Simulation summary

C16H20Br4CdN6O8 [P-1] by r2SCAN+rVV10 => elastic constant C24 -4.9 GPa, elastic constant C25 4.6 GPa, elastic constant C26 8.0 GPa, elastic constant C34 -7.4 GPa, elastic constant C35 2.4 GPa, elastic constant C36 -3.2 GPa
YbGa2N2 [P63/mmc, No. 194] by DFT-r2SCAN => G-modulus 94 GPa, E 228 GPa
NiAs-type ScTe [P63/mmc] by DFT-r2SCAN => α_V/3 at room temperature (r2SCAN, full QHA) 13.5 ppm/K, degree of cancellation of the positive thermal expansivity contribution by negative-γ phonon modes at room temperature (r2SCAN meta-GGA) 1 %
Ge3Cl2Br4 [P-3m1, No. 164] by HSE12s => calculated energy gap 3.04 eV
Sr2Ag3InGa4 [P-4m2, No. 115] by DFT-r2SCAN => elastic constant C11 96.4 GPa, elastic constant C12 28.0 GPa, elastic constant C13 50.9 GPa, elastic constant C33 89.7 GPa, elastic constant C44 28.8 GPa, elastic constant C66 21.1 GPa
Na2Fe3F8 [C2/m, No. 12] by DFT-HSE06 => calculated minimum vertical gap between the valence and conduction bands 3.48 eV
Ti2ZrC3 [Immm, No. 71] by rMS-RPBEl => calculated energy gap 0.00 eV
Fe2Pd9Ag [P4/mmm, No. 123] by DFT-r2SCAN => magnetic moment at the Fe site 3.55 μB
C6H10N8O8Zn3 [P21/c, No. 14] by DFT-HSE06 => calculated energy gap 6.21 eV
AgVO4 [C2/c, No. 15] by r2SCAN+U => G-modulus 9 GPa, E 22 GPa
lithium niobite (LiNbO2), Ga_Nb defect, 1/8 substitution by DFT-PBEsol => substitutional energy 4.83 eV
Pd2AgZn [P4/mmm, No. 123] by DFT-PBEsol => atomic volume 14.6 Å³/atom
SrHfRh [P4/nmm, No. 129] by DFT-r2SCAN => absorptive part ε_2 of the interband dielectric function averaged from 800 to 2500 nm 20
Co2Pd2Mn [I4mm, No. 107] by DFT-PBEsol => bulk modulus 185 GPa
SiO2 [P6322, No. 182], (10-10) surface plane, a half layer of O termination above Si2O, from the bulk band edges by DFT-HSE06 => surface electron affinity 2.07 eV [experimental value: SiO2 (amorphous): surface electron affinity 0.9 eV (300 K, approximate)]
Gd2CuO4 [I4/mmm, No. 139] by DFT-r2SCAN => elastic constant C11 294 GPa, elastic constant C12 170 GPa, elastic constant C13 65.1 GPa, elastic constant C33 253 GPa, elastic constant C44 37.4 GPa, elastic constant C66 137 GPa
amorphous InGaZnO4, Se on In's site, mean over sites, Fermi level at the valence band's top, against trigonal Se and tetragonal In by DFT-r2SCAN (remark: the same calculation in HSE06 failed its lab check; a learned potential made the glass) => formation energy of the defect with charge +3 1.99 eV, formation energy of the defect with charge +2 2.30 eV, formation energy of the defect with charge +1 2.02 eV, formation energy of the defect with charge 0 4.32 eV
TlCuThSe3 [Cmcm, No. 63], Y_Th defect, defect formation energy minimized over growth conditions by r2SCAN+rVV10 with HSE06 band edges => defect formation enthalpy with the Fermi energy at midgap -0.40 eV
C12H6N4O2Zn [Pc, No. 7] by r2SCAN and r2SCAN+rVV10 (remark: signs depend on the cell's orientation) => clamped-ion electro-optic coefficient r21 0.55 pm/V, clamped-ion electro-optic coefficient r42 -0.51 pm/V, clamped-ion electro-optic coefficient r11 -0.37 pm/V, clamped-ion electro-optic coefficient r62 0.72 pm/V, clamped-ion electro-optic coefficient r23 -0.42 pm/V, clamped-ion electro-optic coefficient r31 0.01 pm/V
As2Te3(001) grown on CaNb2O4(010) by r2SCAN+rVV10 => ideal work of separation 0.990 J m-2, shortest interfacial contact distance 2.98 Å, interface dipole Δ 2.14 eV
Mg14HfZn [Amm2, No. 38] by DFT-r2SCAN => Hf 5d projected DOS at the Fermi level (states/eV per Hf atom) 1.68, Zn 3d projected DOS at the Fermi level (states/eV per Zn atom) 0.008
Cs3Br2Cl [Immm, No. 71] by r2SCAN+rVV10 shifted to the HSE06 gap => photon energy at which the direct absorption coefficient reaches 1 μm⁻¹ 5.70 eV, calculated E_onset − E_g 0.07 eV, photon energy at which the direct absorption coefficient reaches 10 μm⁻¹ 6.21 eV, direct contribution to the absorption coefficient at 589 nm 0.00 per μm, η_max of an ideal 0.5 μm thick solar cell (direct transitions only) 0.0 %
MgCr7(SO4)12 [P1] by r2SCAN+U => atomic volume 12.4 Å³/atom
P-6m2 MoP(10-11) on Fm-3m CrN(100) by r2SCAN+rVV10 => shortest interfacial contact distance 2.09 Å, interface dipole Δ 0.775 eV